{"formula": "Gd7O12", "sg": "R-3", "xc": "r2SCAN", "remark": "may be too low, without LO-TO splitting", "phonon cut-off frequency ν_max [cm-1]": 525}
{"formula": "Sc-Fe-Al compound Sc3Fe7Al2", "sg": "R-3m, no. 166", "xc": "r2SCAN", "normalized volume derivative of the magnetic moment, (V/M)(dM/dV)": 1.05, "incompressibility K [GPa]": 113}
{"formula": "Ba6Y2Ti4O17 (barium yttrium titanium oxide)", "sg": "P6_3/mmc, no. 194", "xc": "r2SCAN", "zz component of the Y electric-field-gradient tensor in its principal axis system [×10²¹ V/m²]": -4.58, "EFG asymmetry parameter η at the Y site": 0.00}
{"formula": "Fe5B2Si", "sg": "I4/mcm, no. 140", "case": "under 9 GPa pressure", "xc": "PBEsol", "volume change [%]": -3.814}
{"formula": "HgInAlTe4 (mercury indium aluminum telluride)", "sg": "I-4, no. 82", "xc": "PET-MAD-S 1.6 (machine-learned potential)", "lowest zone-center optical phonon frequency (negative if imaginary) [cm-1]": 40.55, "mean κ_lat (T = 300 K) [W/mK]": 1.830, "κL perpendicular to c at room temperature [W/mK]": 1.829, "c-axis κ_lat at room temperature [W/mK]": 1.831, "direction-averaged lattice contribution to the thermal conductivity at room temperature with every element isotopically pure [W/mK]": 1.843}
{"formula": "I4/mmm Nd2O2Te(101) on Cmcm CaSO4(100)", "xc": "r2SCAN+rVV10 with HSE06 band edges", "remark": "4f levels left out", "Ev(film) - Ev(substrate) [eV]": 4.77, "Ec(film) - Ec(substrate) [eV]": -1.27}
{"formula": "Tl5At2Cl3", "sg": "C2/m", "xc": "r2SCAN+rVV10", "convex hull distance ΔE_hull [meV atom⁻¹]": 39, "crystallographic density Dx [g/cm3]": 6.96, "spin-orbit-corrected formation energy per atom [eV atom⁻¹]": -0.816}
{"formula": "P6/mmm BaAg5 (0001) on top of Fm-3m HoTe (100)", "xc": "r2SCAN+rVV10", "interface separation energy [J/m²]": 1.03, "minimum distance across the interface d_min [angstrom]": 2.86, "contact potential difference Φ(film) − Φ(substrate) [eV]": 0.75}